## tetragonal Lu2Ba3O5Te (001) surface (P4/mmm)
r2SCAN results
surface ionization energy: 5.80 eV

## double perovskite WMnCa2O6 (010) surface, top layer O, then O, from the bulk band edges
r2SCAN+U results
surface ionization energy: 5.50 eV

## TiO(SO4) (Pnma), (100) surface
r2SCAN results
surface ionization energy: 8.77 eV

## C26H28CdN4O8 (P-1), (-111) surface, ending in H over H (out of C3H), C, HO (out of H2O2N), H (out of CH3), CH2 (out of CH3), H, HO, HON (out of H2O2N), CH, H, CH2, 3 C (out of C3H), N, C3H and 3 C, from the bulk band edges
HSE06 results
surface ionization energy: 5.73 eV

## monoclinic strontium peroxide (SrO2) (C2/c), (010) face, film thickness 7.6 Å
PBEsol results
surface ionization energy: 3.73 eV

## hexagonal Nb10BaSiO19 (0001) surface (P63), top layer half a plane of Ba, then 3 O, from the bulk band edges
HSE06 results
surface ionization energy: 5.05 eV

## Bi2InCrO6 (P21/c), (10-1) surface, ending in O over O, from the bulk band edges
HSE06 results
surface ionization energy: 5.53 eV

## orthorhombic SrPbO3 (Pnma), (001) surface, ending in 2 O over O, from the bulk band edges
HSE06 results
surface ionization energy: 6.61 eV

## AsSe2, neutral Se vacancy defect (Vac_{Se}) (next to 1 As) in a sheet, calculated in a cell of 30 atoms
HISS results
remark: doubtful
ionization energy: 5.65 eV

## orthorhombic FeBi3O6 (010) surface (Cmc21), top layer 2 O, then O, from the bulk band edges
r2SCAN+U results
surface ionization energy: 6.03 eV

## CuBTe2 (I-42d), (110) surface
r2SCAN+rVV10 results
surface ionization energy: 4.86 eV

## rhombohedral cadmium cyanamide (CdCN2) (R-3m), (10-14) face, top layer N, then CdC, from the bulk band edges
r2SCAN results
surface ionization energy: 5.62 eV